crystal	symmetry	functional	result
Fr2PdBr4	P4_2/mnm	r2SCAN+rVV10	theoretical energy band gap 1.58 eV
perovskite RbPdF3	-	DFT (r2SCAN)	average volume per atom 15.9 A^3/atom